Calculated properties

- Sr3BeO4 (Pnma): r²SCAN+rVV10 bulk modulus 99 GPa
- Y5La11O24 (C2): DFT-r2SCAN electron density of states mass 0.66 m_e, effective density of conduction states at 300 K 1.4e+19 per cm³, distance to the next conduction band 0.68 eV, hole mass 2.3 m_e, hole density of states mass 1.9 m_e, effective density of valence states at 300 K 6.3e+19 per cm³
- GaAsSSe3 (P1): DFT-PBEsol (remark: doubtful) static dielectric constant 18
- HfRhBi (F-43m): r²SCAN + SOC (remark: The undoped crystal's own electrons and holes change the coefficient by 10 μV/K or more up to 10¹⁸ per cm³ at 600 K and up to 10¹⁹ at 900 K, and the second set's often at heavier doping and lower temperature too. Those values hang on the gap, and on giving electrons and holes the same relaxation time. HSE06 gives these bands a gap of 0.76 eV) undoped Seebeck coefficient (300 K) -421 μV/K, undoped Seebeck coefficient (600 K) -144 μV/K, undoped Seebeck coefficient (900 K) -62 μV/K
- In3Al3P5Bi (Cm): PBEsol+D3 mean electron effective mass 0.14 m_e
- ordered Cd0.4Zn0.6S0.8Se0.2 (Imm2): PET-OMat-S (machine-learned potential) shear modulus (Hill average) 24.99 GPa, Young's modulus (Hill average) 65.73 GPa, Poisson's ratio (Hill average) 0.315, longitudinal speed of sound in a polycrystal 4.529 km/s, transverse speed of sound in a polycrystal 2.353 km/s, elastic Debye temperature 275.2 K
- V4CuSe8 (F-43m): DFT-r2SCAN states at the Fermi level 0.57 per eV per atom
- Fr3TlAs (Cmcm): r²SCAN+rVV10 electrons per atom (filled shells, Tl 6s) 1.6, band centre from the Fermi level (filled shells, Tl 6s) -6.21 eV, electrons per atom (filled shells, Tl 6p) 1.9, electrons per atom (filled shells, As 4s) 1.8, band centre from the Fermi level (filled shells, As 4s) -9.68 eV, electrons per atom (filled shells, As 4p) 4.4